{"compound": "V2BAs", "space_group": "R-3m", "method": "PBE", "unit cell volume (hexagonal axes) [Å³]": 151.6, "number of atoms in the cell": 12}
{"compound": "hexagonal KLiTe2", "space_group": "P6_3/mmc, #194", "method": "PBEsol", "unit cell volume [Å³]": 272.0, "number of formula units Z": 2, "volume per atom [Å³]": 34.00}
{"compound": "monoclinic WMo5", "space_group": "P2/m, #10", "method": "PBEsol", "unit cell volume [Å³]": 92.52, "number of atoms in the cell": 6}
{"compound": "cubic CaNi4In", "space_group": "F-43m, #216", "method": "PBE", "unit cell volume [Å³]": 351.6, "number of formula units Z": 4}
{"compound": "Rb4Ge(P2S6)2", "space_group": "C2/c", "method": "LDA", "unit cell volume (Z = 4) [Å³]": 2075}
{"compound": "GeSi5", "space_group": "P3m1", "method": "GFN1-xTB (tight binding)", "unit cell volume (Z = 2) [Å³]": 268.0, "volume per atom [Å³]": 22.34}
{"compound": "trigonal Y2Cu2SnGe", "space_group": "P3m1, #156", "method": "r2SCAN", "unit cell volume [Å³]": 121.0, "number of formula units Z": 1, "volume per atom [Å³]": 20.16}
{"compound": "tetragonal CsMgAs", "space_group": "P4/nmm, #129", "method": "BEEF-vdW", "unit cell volume (Z = 2) [Å³]": 196.9}
{"compound": "tetragonal ordered Hf2.5Ti0.5Fe2Ni", "space_group": "I4/mmm, #139", "method": "r²SCAN+rVV10", "unit cell volume [Å³]": 356.2, "number of atoms in the cell": 24}
{"compound": "hexagonal Pd2BiSb", "space_group": "P-6m2, #187", "method": "PBE", "unit cell volume [Å³]": 88.81, "number of atoms in the cell": 4, "volume per atom [Å³]": 22.20}
{"compound": "Ag4Au4SeS3", "space_group": "Cm", "method": "HSE06", "unit cell volume [Å³]": 608.4, "number of formula units Z": 2, "volume per atom [Å³]": 25.35}
{"compound": "Ge2TiSiO8", "space_group": "Pmmm", "method": "rigid-ion Morse (force field)", "unit cell volume [Å³]": 112.7, "number of atoms in the cell": 12, "volume per atom [Å³]": 9.389}